Calculated properties

HSE06+D3 run on monoclinic PoSe2 in C2/m finished: net magnetic moment μ = 0.00 μB/atom